Computed values

| formula | space group | functional | result |
|---|---|---|---|
| trigonal LiBaHgF6 | P312, No. 149 | r²SCAN | magnetic moment at the Hg site 0.30 Bohr magnetons; magnetic moment at the F site 0.12 Bohr magnetons |
| tetragonal YFeSb2 | P4/nmm, No. 129 | r²SCAN | magnetic moment at the Fe site 3.09 Bohr magnetons |